Calculated properties

Q: What does r²SCAN+rVV10 give for Tl2HgSnCl4 (C2/m, No. 12)?
A: The mean atomic volume is 29 Å³ per atom.

Task: estimate the GFN1-xTB (tight binding) result for ZrS3 (P21/m) (+2% uniaxial strain along [100]) (remark: doubtful: it relaxed to a cell whose proportions differ from the given one's by over 8%).
Answer: mean atomic volume 19 Å³ per atom

Task: estimate the HSEsol result for K5Pb3CuI12 (P1, No. 1).
Answer: mean atomic volume 46 Å³ per atom

Q: What does GGA-PBEsol give for Mo2Co3Ni (P-6m2, No. 187) (remark: doubtful)?
A: The mean atomic volume is 12 Å³ per atom.